DFT results

| formula | space group | case | functional | work of adhesion to MgO(001) by r2SCAN+rVV10 [J/m²] |
|---|---|---|---|---|
| tetragonal W2Mo2Re | #139 | partner: MgO(001) | r2SCAN+rVV10 | 2.86 |